Calculations on NaYIr$_{5}$Ag$_{5}$ (Cmm2) with GGA-PBEsol yield a unit-cell volume (24 atoms) of 438.9 Å³ and a volume per atom of 18.29 Å³. Calculations on Rb$_{3}$K$_{3}$Ag$_{2}$O$_{2}$ (P4mm) with MACE-MPA-0 (machine-learned potential) yield a unit-cell volume of 328.6 Å³ and a number of atoms in the cell of 10. With GGA-PBEsol, we obtain for BaMg2Sb2 (C2/m) a unit-cell volume (Z = 2) of 316.5 Å³ and a volume per atom of 31.65 Å³. Calculations on SrTiO3 (Amm2) with DFT-LDA (remark: doubtful) yield a unit-cell volume of 115.3 Å³ and a number of atoms in the cell of 10. With r²SCAN, we obtain for K$_{2}$TeIBr$_{3}$ (Fmm2) a unit-cell volume of 1069 Å³, a number of formula units Z of 4 and a volume per atom of 38.18 Å³. Calculations on Co$_{3}$(SeO$_{4}$)(OH)$_{5}$ (Cm) with r2SCAN+U yield a unit-cell volume (Z = 2) of 345.2 Å³. With PET-OMat-S (machine-learned potential), we obtain for Ga$_{2}$Al$_{2}$AsSb$_{3}$ (Cm) a unit-cell volume (16 atoms) of 453.9 Å³ and a volume per atom of 28.37 Å³. Calculations on In$_{2}$TeO$_{5}$ (P-1) with r2SCAN+rVV10 yield a unit-cell volume of 216.3 Å³ and a number of formula units Z of 2. Calculations on Ni4Rh4Pt (I4/mmm) with r²SCAN yield a unit-cell volume of 230.4 Å³ and a number of atoms in the cell of 18. Calculations on Hf$_{2}$CuAl (Amm2) with r2SCAN+SOC yield a unit-cell volume (Z = 2) of 143.5 Å³. With PET-MAD-S 1.6 (machine-learned potential), we obtain for Ba$_{2}$Ag$_{2}$CS (P-6m2) a unit-cell volume (Z = 1) of 144.9 Å³. With rigid-ion Morse (force field), we obtain for Mn$_{2}$NiO$_{3}$ (P-3m1) a unit-cell volume of 61.87 Å³ and a number of formula units Z of 1. Calculations on TiCrO2 (P-3m1) with GGA-PBE (remark: doubtful) yield a unit-cell volume (4 atoms) of 41.24 Å³. Calculations on In$_{4}$AlP$_{3}$As$_{2}$ (R3m) with GGA-PBEsol yield a unit-cell volume (hexagonal axes) of 761.8 Å³ and a number of formula units Z of 3. With MACE-MPA-0 (machine-learned potential), we obtain for BaLaV$_{2}$O$_{5}$ (P4/mmm) a unit-cell volume (Z = 1) of 128.5 Å³ and a volume per atom of 14.28 Å³. Calculations on Sr$_{2}$NbPbO$_{6}$ (P4/mmm) with GGA-PBEsol yield a unit-cell volume (Z = 1) of 146.3 Å³ and a volume per atom of 14.63 Å³. With GGA-PBEsol, we obtain for Ba$_{2}$AlNi$_{3}$Ge$_{4}$ (C222) a unit-cell volume of 394.5 Å³ and a number of formula units Z of 2. Calculations on tetragonal WSi2 (I4/mmm) with GGA-PBEsol yield a unit-cell volume (6 atoms) of 80.47 Å³ and a volume per atom of 13.41 Å³. Calculations on Hf$_{3}$TiN (Amm2) with GGA-PBEsol (remark: doubtful: it relaxed to a cell whose proportions differ from the given one's by over 8%) yield a unit-cell volume (10 atoms) of 171.7 Å³. Calculations on ReMoS3Se (P3m1) with PBE+D3(BJ) yield a unit-cell volume (Z = 1) of 104.9 Å³. With GGA-PBEsol, we obtain for rutile hafnium oxide (P4$_{2}$/mnm) a unit-cell volume of 74.02 Å³, a number of atoms in the cell of 6 and a volume per atom of 12.34 Å³. With r2SCAN-L, we obtain for thorium monosilicide (Pnma) a unit-cell volume of 195.5 Å³, a number of formula units Z of 4 and a volume per atom of 24.44 Å³. With GGA-PBEsol, we obtain for LiBaOH (P4/nmm) a unit-cell volume (8 atoms) of 113.0 Å³. Calculations on Ti$_{3}$TaRu$_{4}$ (P4/mmm) with r²SCAN yield a unit-cell volume (Z = 1) of 117.9 Å³.